Computed values

Crystal	Space group	Functional	Result
rhombohedral Ta₆MnAl₆	R-3m	r2SCAN meta-GGA	total spin moment 0.00 μB/formula unit
Cd2ZnI6	P21/c	r2SCAN meta-GGA	net magnetic moment 0.00 μB/formula unit